DFT results

| compound | space group | theory | result |
|---|---|---|---|
| Pd₅GaP | No. 123 | r²SCAN+rVV10+SOC | volume of the conventional unit cell 102.1 Å³; number of formula units Z 1; volume per atom 14.58 Å³ |
| Ta₂S | No. 129 | r²SCAN | unit cell volume (Z = 2) 104.3 Å³ |
| FeCoAs₂ | No. 26 | r²SCAN | cell volume 109.4 Å³; number of formula units Z 2 |
| CsSi | Cmcm | GGA-PBEsol | unit cell volume (Z = 4) 291.1 Å³; volume per atom 36.39 Å³ |
| ZnCd₂Se₃ | No. 156 | WC | cell volume 318.1 Å³; number of formula units Z 2 |
| Ba₂WTiO₆ | No. 225 | r²SCAN | conventional cell volume 521.1 Å³; number of atoms in the cell 40 |
| Ta₂VC₃ | No. 71 | GGA-PBEsol | volume of the unit cell 124.0 Å³; number of formula units Z 2 |
| SnPt2S2Se4 | P3m1 | r²SCAN+rVV10 | cell volume 198.1 Å³; number of atoms in the cell 9 |
| TiVPd4 | C2/m | MACE-MPA-0 (machine-learned potential) | unit cell volume 180.3 Å³; number of formula units Z 2 |
| Pb3Sb2O8 | C2/m | rev-vdW-DF2 | volume of the conventional unit cell (26 atoms) 424.2 Å³ |
| CdZnSnGeO₆ | No. 146 | MACE-MPA-0 (machine-learned potential) | unit cell volume (hexagonal axes, 30 atoms) 356.2 Å³; volume per atom 11.87 Å³ |
| La₃Au₅Si₂ | No. 8 | r²SCAN | volume of the conventional unit cell 2319 Å³; number of formula units Z 10 |
| Sn2Ge3SiN8 | Pm | GGA-PBE | volume of the unit cell 190.5 Å³; number of formula units Z 1 |
| LaYRh₆Al₄ | No. 191 | GGA-PBE | unit cell volume 208.8 Å³; number of atoms in the cell 12; volume per atom 17.40 Å³ |
| rocksalt yttrium monosulfide | - | LDA | cell volume V (Z = 4) 159.3 Å³ |
| Ga₄SbAs₃ | No. 8 | r²SCAN | volume of the unit cell 387.7 Å³; number of formula units Z 2 |
| Ti4VOs2Cu | P4/mmm | r²SCAN | volume of the unit cell (8 atoms) 117.8 Å³; volume per atom 14.73 Å³ |
| KNbO3 | Pm-3m | PET-OMat-S (machine-learned potential) | volume of the conventional unit cell (Z = 1) 66.70 Å³ |
| CdSnSeTe | No. 160 | MACE-MPA-0 (machine-learned potential) | volume of the unit cell (hexagonal axes) 340.5 Å³; number of formula units Z 3; volume per atom 28.37 Å³ |
| SrMgBiH | No. 129 | GGA-PBEsol | unit cell volume (Z = 2) 186.0 Å³; volume per atom 23.24 Å³ |
| NiAl3 | R-3m | GGA-PBEsol | volume of the unit cell (hexagonal axes, 12 atoms) 170.4 Å³ |
| Cd₃PSb | No. 25 | PET-OMAD-S (machine-learned potential) | unit cell volume (5 atoms) 130.8 Å³ |
| half-Heusler HfPtGe | F-43m | r²SCAN | unit cell volume 230.3 Å³; number of atoms in the cell 12 |
| ordered K₀.₅Na₀.₅F | No. 166 | GGA-PBEsol | unit cell volume (hexagonal axes, 12 atoms) 184.2 Å³ |